DFT (r2SCAN) run on CoFe3Mn, (010) slab, about 8 Å thick (on the ordered crystal's own axes), with Pd for the outermost Mn finished: DOS within ~0.2 eV of EF = 0.635 states/eV per atom, spin polarization around the Fermi energy = -57.59 %, highest spin magnetic moment among all atomic sites = 3.343 μ_B
r2SCAN with HSE06 band edges run on rhombohedral B6Ba6O18SrZr (space group R-3), H_i center, in the growth that favours it most finished: formation energy (charge +1, Fermi level at VBM) = -1.52 eV, formation energy (charge -1, Fermi level at VBM) = 5.36 eV
mTASK run on Bi2Ge2Se5, ultrathin sheet finished: electron effective mass m* = 0.15 m_0
r2SCAN+rVV10 with HSE06 band edges run on SnSb2Te4 on GeS (remark: this method failed a lab check: barrier for holes) finished: valence band lineup (bottom layer measured from the top layer) = -0.500 eV
DFT (r2SCAN) run on Ti3CuZn2 (space group P4/mmm) finished: real part ε1 of the complex permittivity for 633 nm light = 0.34, ε2 at 633 nm = 17
DFT (r2SCAN) run on rhombohedral H2PtSr (space group R-3m), on the lattice of BaPtH2 finished: calculated electronic band gap = 1.83 eV
DFT (r2SCAN) run on Sr2Al3O6F (space group P-1) finished: electron effective mass m* = 0.45 m_0
r2SCAN+rVV10 run on tetragonal Br5ClK2Tc (space group I4mm) finished: chlorine 3p occupation number per atom = 5.5, normalized first moment of the occupied Cl 3p projected density of states about the VBM = -2.23 eV
r2SCAN+rVV10 run on rock-salt ErSb (space group Fm-3m) finished: Fermi-level density of states = 0.11 per eV per atom
PET-OMat-S (machine-learned potential) run on tetragonal BCo2 (space group I4/mcm), +2.4% biaxial strain in the (001) plane, other dimensions held finished: strain-induced change in total energy = 17.78 meV/atom, mean in-plane stress σ∥ (positive = tensile) = 12.95 GPa
r2SCAN+rVV10 shifted to the HSE06 gap run on trigonal ordered Ba0.5Sr0.5AgSb (space group P-3m1) finished: zero-frequency electronic refractive index = 3.47, ε∞ = 12.1, n(589 nm) = 4.62, zero-frequency electronic birefringence Δn(0) = 0.527, birefringence value (Δn) at λ = 589 nm = 0.659, E_onset (direct absorption, α = 1/μm) = 1.09 eV
DFT (r2SCAN) run on La5AgAu4 (space group P4/mmm) finished: imaginary part of the dielectric constant due to interband transitions at 3 eV = 4.3, imaginary part of the dielectric constant due to interband transitions at 5 eV = 9.2